Gd6OsO12 (space group R-3) was studied in r2SCAN, where its root mean square atomic displacement (Gd, ∥ c, 298 K) equals 0.066 Å, its u_rms of Gd perpendicular to c at 298 K equals 0.069 Å, its root mean square atomic displacement (Os, ∥ c, 298 K) equals 0.054 Å, its u_rms of Os perpendicular to c at 298 K equals 0.057 Å, its root mean square atomic displacement (O, ∥ c, 298 K) equals 0.079 Å and its u_rms of O perpendicular to c at 298 K equals 0.083 Å. AgSb5O13 (space group Cmcm) was studied in r2SCAN, where its rms displacement u_rms of Ag along [100] at T = 298 K equals 0.229 Å, its rms displacement of Ag along the b axis at 298 K equals 0.143 Å, its root mean square atomic displacement (Ag, ∥ c, 298 K) equals 0.109 Å, its rms displacement u_rms of Sb along [100] at T = 298 K equals 0.057 Å, its rms displacement of Sb along the b axis at 298 K equals 0.057 Å and its root mean square atomic displacement (Sb, ∥ c, 298 K) equals 0.059 Å. Within r2SCAN, BiScO4 (space group P2/c) is found to have an rms displacement u_rms of O along [100] at T = 298 K of 0.083 Å, an rms displacement of O along the b axis at 298 K of 0.082 Å and a root mean square atomic displacement (O, ∥ c, 298 K) of 0.078 Å. Within r2SCAN, LaYS3 (space group Pnma) is found to have an rms displacement u_rms of La along [100] at T = 298 K of 0.082 Å, an rms displacement of La along the b axis at 298 K of 0.071 Å, a root mean square atomic displacement (La, ∥ c, 298 K) of 0.089 Å, an rms displacement u_rms of Y along [100] at T = 298 K of 0.097 Å, an rms displacement of Y along the b axis at 298 K of 0.076 Å and a root mean square atomic displacement (Y, ∥ c, 298 K) of 0.083 Å.